Formula, Symmetry, Method, Result
trigonal Ca6N3I2Cl, P-3m1, r2SCAN meta-GGA, mean Ca Bader volume 13.6 Å3; mean N Bader volume 22.5 Å3; mean I Bader volume 39.5 Å3; mean Cl Bader volume 29.9 Å3
tetragonal LiPt2CdH, P4/mmm, r2SCAN meta-GGA, mean Li Bader volume 3.2 Å3; mean Pt Bader volume 20.5 Å3; mean Cd Bader volume 16.5 Å3; mean H Bader volume 3.3 Å3
monoclinic uranyl divanadate (U2V2O11), P2_1/c, r2SCAN meta-GGA, mean U Bader volume 15.1 Å3; mean V Bader volume 7.8 Å3; mean O Bader volume 17.1 Å3
orthorhombic CaAu7Ga2Sn2, Cmmm, r2SCAN meta-GGA, mean Ca Bader volume 12.4 Å3; mean Au Bader volume 23.0 Å3; mean Ga Bader volume 13.4 Å3; mean Sn Bader volume 20.7 Å3
trigonal Sr2YbI6, P-31m, r2SCAN+rVV10, mean Sr Bader volume 20.4 Å3; mean Yb Bader volume 18.6 Å3; mean I Bader volume 54.7 Å3
monoclinic CoP2O7, P2_1/c, r2SCAN+U, mean Co Bader volume 6.6 Å3; mean P Bader volume 2.8 Å3; mean O Bader volume 14.3 Å3
tetragonal LaRu2In2B, P4/mmm, r2SCAN meta-GGA, mean La Bader volume 22.8 Å3; mean Ru Bader volume 18.6 Å3; mean In Bader volume 21.1 Å3; mean B Bader volume 10.2 Å3
monoclinic vanadium diarsenide (VAs2), C2/m, r2SCAN meta-GGA, mean V Bader volume 9.8 Å3; mean As Bader volume 19.1 Å3
cubic HfMnRu2, Fm-3m, r2SCAN meta-GGA, mean Hf Bader volume 12.3 Å3; mean Mn Bader volume 11.2 Å3; mean Ru Bader volume 18.9 Å3
triclinic IBr2, P-1, r2SCAN+rVV10, mean I Bader volume 34.2 Å3; mean Br Bader volume 37.4 Å3
Zr3Fe2Pd, P4/mmm, r2SCAN meta-GGA, mean Zr Bader volume 14.8 Å3; mean Fe Bader volume 18.5 Å3; mean Pd Bader volume 22.2 Å3
Ti10Nb4Ga, C2/m, r2SCAN meta-GGA, mean Ti Bader volume 14.1 Å3; mean Nb Bader volume 24.1 Å3; mean Ga Bader volume 23.8 Å3
Ca5CdSe6, C2/m, r2SCAN+rVV10, mean Ca Bader volume 13.7 Å3; mean Cd Bader volume 18.4 Å3; mean Se Bader volume 36.1 Å3
TlSe-type InGaSe2, I4/mcm, r2SCAN+rVV10, mean In Bader volume 25.2 Å3; mean Ga Bader volume 14.0 Å3; mean Se Bader volume 31.0 Å3
BaSrYNbO6, P-1, r2SCAN meta-GGA, mean Ba Bader volume 22.2 Å3; mean Sr Bader volume 17.3 Å3; mean Y Bader volume 12.0 Å3; mean Nb Bader volume 8.8 Å3; mean O Bader volume 14.3 Å3
rhombohedral LiTl4Pa3Se8, R-3m, r2SCAN+rVV10, mean Li Bader volume 4.2 Å3; mean Tl Bader volume 30.7 Å3; mean Pa Bader volume 21.6 Å3; mean Se Bader volume 33.4 Å3
Mo2P4O15, P21, r2SCAN+U, mean Mo Bader volume 9.9 Å3; mean P Bader volume 2.8 Å3; mean O Bader volume 16.5 Å3
orthorhombic Sc3MnPd2, Pmmm, r2SCAN meta-GGA, mean Sc Bader volume 11.5 Å3; mean Mn Bader volume 23.9 Å3; mean Pd Bader volume 25.3 Å3
orthorhombic Ag2SF, Imma, r2SCAN meta-GGA, mean Ag Bader volume 16.8 Å3; mean S Bader volume 19.7 Å3; mean F Bader volume 11.7 Å3
La2Zn4AlSi3, P-4m2, r2SCAN meta-GGA, mean La Bader volume 22.2 Å3; mean Zn Bader volume 16.6 Å3; mean Al Bader volume 13.7 Å3; mean Si Bader volume 21.4 Å3
Cr2Pd9Te, P4/mmm, r2SCAN meta-GGA, mean Cr Bader volume 10.8 Å3; mean Pd Bader volume 16.0 Å3; mean Te Bader volume 18.7 Å3
tetragonal PuPd2Si2, I4/mmm, r2SCAN meta-GGA, mean Pu Bader volume 20.1 Å3; mean Pd Bader volume 18.1 Å3; mean Si Bader volume 15.0 Å3
Au2GeSb, Pmmn, r2SCAN meta-GGA, mean Au Bader volume 22.1 Å3; mean Ge Bader volume 17.8 Å3; mean Sb Bader volume 24.8 Å3
Cs2HgZn2Cl6, P-1, r2SCAN+rVV10, mean Cs Bader volume 37.9 Å3; mean Hg Bader volume 45.4 Å3; mean Zn Bader volume 12.5 Å3; mean Cl Bader volume 32.8 Å3